r2SCAN+U gives Ti2SnRu3O12 (I41md) a largest atomic moment of 1.01 μB and a magnetisation of 0.00 T.
r²SCAN predicts that Pd₉ScTe₂ (P4/mmm) has a volume of 16.4 Å³/atom.